Calculations on a random alloy of Cr0.25Mn0.75Au4 in I4/m with r2SCAN meta-GGA yield a mixing energy per atom (ΔE_mix) of 3.2 meV atom⁻¹, an interaction parameter Ω of 0.085 eV per shared site, a net spin magnetic moment per atom of 0.85 Bohr magnetons per atom, a D_calc of 16.41 g/cc and an excess volume over the linear Vegard interpolation between end members of 0.0 %. With r2SCAN+rVV10, we obtain for a random alloy of Bi2Te2Se0.267S0.733 in R-3m a mixing energy per atom (ΔE_mix) of 1.5 meV atom⁻¹, an interaction parameter Ω of 0.039 eV per shared site, a D_calc of 7.41 g/cc and an excess volume over the linear Vegard interpolation between end members of -0.1 %.